DFT results

We ran r²SCAN with HSE06 band edges on silicon incorporated on the gallium sublattice in gallium fluoride (GaF3) (space group R-3c) (in the growth that favours it most) (remark: further charges may be stable) and found that its formation energy with Fermi level at valence band top (charge +1) is -5.41 eV and its formation energy with Fermi level at valence band top (charge 0) is 1.61 eV.

When indium incorporated on the cadmium sublattice in Cd4Te2SeS (space group I-42m) (in the growth that favours it most) is calculated with r²SCAN+rVV10 with HSE06 band edges, the formation energy with Fermi level at valence band top (charge +1) is -0.94 eV, the formation energy with Fermi level at valence band top (charge 0) is 0.43 eV and the formation energy with Fermi level at valence band top (charge -1) is 2.50 eV.

When a vacant selenium site in AgCuGeSe3 (space group Cc) (site 4a at 0.4 0.25 0.1, in the growth that favours it most) is calculated with r²SCAN with HSE06 band edges (remark: further charges may be stable), the formation energy with Fermi level at valence band top (charge 0) is 0.90 eV.

When the hydrogen interstitial in Bi2Ge3O9 (space group P6_3/m) (in the growth that favours it most) is calculated with r²SCAN with HSE06 band edges, the formation energy with Fermi level at valence band top (charge +1) is -1.67 eV and the formation energy with Fermi level at valence band top (charge -1) is 4.92 eV.